DFT (r2SCAN) run on tetragonal YPt3B (yttrium platinum boride) (space group P4mm), (1 0 1) facet, terminated by half a layer of YPt over B and, on the other side, terminated by half a layer of YPt over Pt finished: mean surface excess energy per unit area = 1.85 J m⁻², mean surface stress (fxx + fyy)/2 (tension positive) = 2.1 N/m
DFT (r2SCAN) run on trigonal NaAgCdSe2 (sodium silver cadmium selenide) (space group P3m1) finished: r2SCAN Eg w/o SOC = 0.31 eV
r²SCAN+rVV10 run on 1T-tantalum diselenide finished: wavelength of the reflectance dip = 420 nm, dip reflectance = 20 %
DFT (r2SCAN) run on monoclinic Pd8GaSb2 (palladium gallium antimonide) (space group C2/m) finished: interband ε2 at 0.5 eV = 84, interband ε2 at 0.75 eV = 45, interband ε2 at 1 eV = 26, interband ε2 at 1.25 eV = 23, interband ε2 at 1.5 eV = 21, interband ε2 at 2 eV = 18
DFT (r2SCAN) run on hexagonal Hf-Cu-Zn compound HfCu2Zn3 (space group P63/mmc) finished: ⟨q_Bader⟩(Hf) = 1.61 e, ⟨q_Bader⟩(Cu) = -0.66 e, ⟨q_Bader⟩(Zn) = -0.09 e
DFT (r2SCAN) run on orthorhombic AgAl2F7 (silver aluminum fluoride) (space group Imma) finished: magnetic moment per atom = 0.0 μB/atom
DFT (PBEsol) run on orthorhombic gallium monoxide (space group Immm), +1.5% equibiaxial strain in (001) finished: longest O bond length in the first coordination shell = 2.116 Å, lattice strain Δd/d0 of the (001) planes = -0.845 %
r²SCAN+rVV10 run on KOH·4H2O (space group P21/c) finished: shear elastic modulus = 7.5 GPa, Young's modulus = 20.2 GPa, Poisson's ratio σ = 0.34, volumetric mass density = 1.62 g cm⁻³, bulk modulus = 20.3 GPa, elastic anisotropy index Aᵁ = 0.82
DFT (r2SCAN) run on orthorhombic YRh5As2 (yttrium rhodium arsenide) (space group Immm) finished: bulk modulus B0 = 186 GPa
r²SCAN + SOC run on V3WTe7Se (space group R3m) finished: magnetocrystalline anisotropy constant = -1.70 MJ/m³, magnetocrystalline anisotropy (MCA) = -1.1 meV per magnetic atom
SevenNet-l3i5 (machine-learned potential) run on tetragonal Sc-Co-Ni compound Sc5Co4Ni (space group P4/mmm), uniaxially strained by +2.4% along [100] finished: lowest optical phonon frequency at Γ (imaginary shown as negative) = 45.14 1/cm
DFT (r2SCAN) run on cubic yttrium oxide (space group Ia-3), Ca_Y-V_O pair (remark: at or just beyond a band edge in HSE06) finished: (-1/-2) CTL above the VBM = 4.88 eV
r²SCAN+rVV10 run on AlSiSe (space group R-3m) finished: single-layer thickness (outermost atoms, center to center) = 7.87 Å, lattice strain on going from bulk to free-standing monolayer = 0.0 %, layer-to-layer distance in the crystal = 11.22 Å, shortest interatomic distance between layers = 4.01 Å
r²SCAN + SOC run on monoclinic GeO5Sn3 (space group P21), holes finished: Seebeck coefficient (1e+18 cm⁻³ doping, 300 K) = 477 μV K⁻¹, Seebeck coefficient (1e+19 cm⁻³ doping, 300 K) = 282 μV K⁻¹, Seebeck coefficient (1e+20 cm⁻³ doping, 300 K) = 114 μV K⁻¹, Seebeck coefficient (1e+21 cm⁻³ doping, 300 K) = 37 μV K⁻¹
HSE06 + SOC run on monoclinic BaAl2P2 (barium aluminum phosphide) (space group P21/c) finished: intrinsic conductivity per unit relaxation time (σ/τ) along the best-conducting principal axis at T = 900 K = 0.0010 ×10¹⁸ per Ω m s, undoped electrical conductivity over relaxation time along the second principal axis at 900 K = 0.00079 ×10¹⁸ per Ω m s, undoped σ/τ along the least conducting axis at 900 K = 0.00050 ×10¹⁸ per Ω m s
r²SCAN+rVV10 run on Cs3SbBr6 (space group P42/m) finished: C16 = -1.8 GPa
r²SCAN with HSE06 band edges run on tetragonal AcFS (space group P4/nmm), Fe_Ac center finished: free-to-bound emission linewidth at 300 K (electron capture in charge state 0) = 0.54 eV
DFT (r2SCAN) run on body-centered cubic silicon (space group Im-3m) finished: DOS within ~0.2 eV of EF = 0.416 states/eV per atom, ⟨vF⟩ = 19.88 10⁵ m/s
hybrid DFT (HSE06) run on trigonal Th-Ir-Al compound ThIrAl (space group P31m), Fe_Ir center (next to 3 Al and 6 Th), site fraction 1/9 finished: DOS within ~0.4 eV of EF = 0.508 states/eV per atom
DFT (LDA) run on monoclinic CuIrS2 (copper iridium sulfide) (space group C2/m), (1 0 0) facet, 17.5 Å thick film finished: computed Eg^dir = 0.579 eV
r²SCAN+rVV10 with HSE06 band edges run on cubic ZrOS(100) on a tetragonal InGaAs2(001) [zincblende (100)] substrate, lattice match 3 finished: valence band lineup (ZrOS measured from InGaAs2) = -2.10 eV, conduction band lineup (ZrOS measured from InGaAs2) = 0.820 eV
r²SCAN+rVV10 run on Pm-3m SrTl(110) on I41md NbP(001) finished: smallest cross-interface atomic separation = 2.95 Å
DFT (r2SCAN) run on orthorhombic Co-Ru compound CoRu3 (space group Pmmn) finished: plasma frequency = 3.62 eV, r.m.s. Fermi speed = 2.65 ×10⁵ m/s, product of resistivity and mean free path = 11.1 ×10⁻¹⁶ Ω m², ħω_p,min = 3.03 eV, ħω_p (max) = 4.19 eV, ρλ product along the best axis = 7.95 ×10⁻¹⁶ Ω m²
hybrid DFT (HSE06) run on trigonal Li2ThI6 (lithium thorium iodide) (space group P321) finished: computed band gap Eg = 3.8 eV
rVV10 run on triclinic C4H12F4O2Se2Sn2 (space group P-1) finished: bulk modulus B0 = 15 GPa
HSE06 + SOC run on trigonal Ba3Ir2H12 (barium iridium hydride) (space group P-3m1), holes (remark: The holes are so heavy that they may hop rather than move in bands, which the calculation assumes) finished: maximum PF/τ at 300 K = 5.1 ×10¹⁰ W/(m K² s), maximum PF/τ at 600 K = 4.1 ×10¹⁰ W/(m K² s), maximum PF/τ at 900 K = 3.2 ×10¹⁰ W/(m K² s)
DFT (r2SCAN) run on triclinic AgTiF6 (silver titanium fluoride) (space group P-1), at T = 300 K finished: lattice thermal conductivity (kL) = 2.1 W/m·K, isotope-pure lattice thermal conductivity (LTC) = 2.1 W/m·K, κph with boundary scattering for 100 nm grains = 1.8 W/m·K, thermal diffusivity α (lattice only) = 0.82 mm²/s, constant-volume heat capacity = 2.52 MJ/(m³ K), heat-capacity-weighted anharmonic linewidth-to-frequency ratio in percent = 6.7
DFT (r2SCAN) run on trigonal Pt3Ni4Ge4 (platinum nickel germanide) (space group P3m1), neutral V_Ni center (next to 6 Ge, 3 Ni and 4 Pt), supercell size: 33 atoms finished: DOS within ~0.4 eV of EF = 0.442 states/eV per atom
DFT (LDA) run on orthorhombic NaLaZr2O6 (sodium lanthanum zirconium oxide) (space group Pmn21) (remark: doubtful: it includes the strain energy of another functional's geometry) finished: heat of formation = -3.6 eV atom⁻¹
DFT (r2SCAN) run on hexagonal Y-Mg-Zn-Al compound Y3Mg3Zn2Al (space group P-62m) finished: unscreened Drude ħω_p = 3.05 eV, lowest principal unscreened plasma frequency = 2.74 eV, lowest bulk plasmon energy = 12.39 eV, plasmonic figure of merit −ε′/ε″ at 633 nm = 0.32, αs (opaque sample) = 38 %, visible transmittance T_vis at a film thickness of 10 nm = 24 %
r²SCAN + SOC run on orthorhombic sodium tetrafluoroaluminate (space group Cmcm) finished: valence-band spin splitting = 0.00 meV, valence-band spin-splitting strength αv = 0.00 eV Å, spin splitting ΔCB = 0.00 meV, spin-splitting parameter α of the conduction band = 0.00 eV Å
DFT (r2SCAN) run on tetragonal Sr-Au-Ga-Bi compound Sr2Au4Ga3Bi (space group P-4m2) finished: ⟨q_Bader⟩(Sr) = 1.46 e, ⟨q_Bader⟩(Au) = -0.99 e, ⟨q_Bader⟩(Ga) = 0.32 e, ⟨q_Bader⟩(Bi) = 0.07 e